First-principles data

PBEsol gives Ca1 Ir1 Si1 Sn1 (No. 36) (at 2 GPa) an average volume per atom of 19.3 Å³ per atom.